First-principles data

Task: estimate the r2SCAN meta-GGA result for the (100) surface of Mg5Rh6Sb in Immm.
Answer: workfunction 4.32 eV

Task: estimate the r2SCAN meta-GGA result for the (001) surface of δ′-Ti2N in I41/amd.
Answer: workfunction 3.59 eV

Task: estimate the r2SCAN meta-GGA result for the (02-21) surface of NbW3 in R-3m.
Answer: workfunction 4.02 eV

Task: estimate the r2SCAN meta-GGA result for the (111) surface of Ni2AlSi in P4/mmm (NM calculation).
Answer: workfunction 4.89 eV

Q: What does r2SCAN meta-GGA give for the (001) surface of V3Mn2Ru in P4/mmm (outermost layer Ru, subsurface V)?
A: The workfunction is 4.14 eV.

Task: estimate the DFT (PBEsol) result for the (110) surface of Ta3Au in P4/mmm (7.1 Å thin film).
Answer: workfunction 4.66 eV

Task: estimate the r2SCAN+D3(BJ)-ATM result for the (010) surface of TiAg2Cu3Al4 in Cm (8.3 Å thin film).
Answer: workfunction 4.30 eV

Task: estimate the r2SCAN meta-GGA result for the (11-24) surface of Sc2SiBSe in P63/mmc.
Answer: workfunction 3.54 eV

Task: estimate the r2SCAN+rVV10 result for the (0001) surface of Y3C2 in R-3m (outermost layer Y, subsurface C).
Answer: workfunction 3.69 eV

Task: estimate the HSE06 hybrid DFT result for a (11-20)-oriented film of Ti2InN (approximately 9 Å thick, indexed in the ordered unit cell, with Sc on the outermost In sites) (remark: doubtful).
Answer: workfunction 3.24 eV

Q: What does r2SCAN meta-GGA give for the (111) surface of TmTl in Pm-3m (outermost layer Tm, subsurface Tl)?
A: The workfunction is 2.98 eV.

Task: estimate the r2SCAN meta-GGA result for the (11-20) surface of SrPtGa in P-6m2 (10.8 Å thin film).
Answer: workfunction 3.29 eV

Task: estimate the r2SCAN meta-GGA result for the (100) surface of ZrTa2C in Cmmm (outermost layer ZrTa2C, subsurface ZrTa2C).
Answer: workfunction 4.44 eV

Q: What does v2-sregTM give for a (001)-oriented film of ThC (thickness ≈ 8 Å, Zr substituted for the outermost Th)?
A: The workfunction is 4.21 eV.

Q: What does r2SCAN meta-GGA give for the (111) surface of ordered Hf0.5Zr1.5Ga in Fmm2 (outermost layer Zr, subsurface Ga and Hf)?
A: The workfunction is 3.62 eV.

Q: What does r2SCAN meta-GGA give for the (112) surface of Ba2Ag3InSn4 in P-4m2?
A: The workfunction is 3.74 eV.